## WNi3 (P63/mmc)
GGA-PBEsol results
lowest q = 0 optical phonon frequency ν_opt (minus sign if imaginary): 99.91 cm-1
phonon-limited basal-plane resistivity at 300 K: 28.22 μΩ-cm
300 K lattice-scattering resistivity along c: 73.26 μΩ-cm
λep: 0.379
electron MFP at 300 K: 4.536 nm

## GeSb4Te4 (P-3m1), (10-10) facet, terminated by half a layer of GeTe2 over Sb2Te
r²SCAN+rVV10 results
out-of-plane displacement of outer germanium atoms (positive away from the slab centre): -0.32 Å
out-of-plane displacement of outer tellurium atoms (positive away from the slab centre): 0.06 Å

## CoO2 (Pnnm)
r²SCAN+U results
second-order elastic constant C11: 331 GPa
second-order elastic constant C12: 201 GPa
second-order elastic constant C13: 134 GPa
second-order elastic constant C22: 467 GPa
second-order elastic constant C23: 137 GPa
second-order elastic constant C33: 508 GPa

## LaVN3 (P1)
r2SCAN meta-GGA results
La 5d orbital occupancy per atom: 1.3
normalized first moment of the occupied La 5d projected density of states about the VBM: -2.90 eV
La 4f orbital occupancy per atom: 0.2
normalized first moment of the occupied La 4f projected density of states about the VBM: -1.88 eV
V 3d orbital occupancy per atom: 3.3
normalized first moment of the occupied V 3d projected density of states about the VBM: -3.17 eV

## Ti5AuSb3 (P63/mcm)
r2SCAN meta-GGA results
density of states at the Fermi energy including spin-orbit interaction: 0.44 per eV per atom

## Sc4Rh2Pd (R-3m)
r2SCAN meta-GGA results
Rh-site Vzz: -1.17 ×10²¹ V/m²
quadrupole asymmetry parameter for rhodium: 0.00
Pd-site Vzz: -0.85 ×10²¹ V/m²
quadrupole asymmetry parameter for palladium: 0.00
magnitude of the Pd quadrupole coupling constant: 13.5 MHz
maximum palladium nuclear quadrupole resonance (NQR) frequency: 4.05 MHz

## MnSn2TaO8 (Cmmm)
r²SCAN+U results
magnitude of ms(Mn) with SOC: 3.38 Bohr magnetons

## Tl6SnBr8 (R-3)
r²SCAN+rVV10 results
electron density-of-states effective mass: 2.5 mₑ
effective DOS Nc (T = 300 K): 9.8e+19 cm⁻³
splitting between the lowest and second-lowest conduction bands: 0.04 eV
hole effective mass mh*: 3.5 mₑ
density of states effective mass of holes: 7.5 mₑ
effective DOS Nv (T = 300 K): 5.2e+20 cm⁻³

## CuAl2O4 (I41/amd)
r2SCAN meta-GGA results
in-plane (ab) electron effective mass: 2.5 mₑ
electron effective mass me* along the c direction: 2.6 mₑ

## TlMgPuCl6 (P-31c)
r²SCAN+rVV10 results
in-plane (ab) electron effective mass: 48 mₑ

## Ag3MnP2O8 (P-1), point defect O_i^{0}, 42-atom cell, μi = μi(pure element)
r²SCAN+rVV10 results
remark: doubtful: it includes the strain energy of another functional's geometry
ΔEf: 1.59 eV

## NbRuSb half-Heusler, point defect Va_Nb, growth conditions giving the lowest defect formation energy
r²SCAN with HSE06 band edges results
midgap formation energy: 2.10 eV